HSE06 run on RuNiZnGa (F-43m) finished: theoretical bandgap = 0.00 eV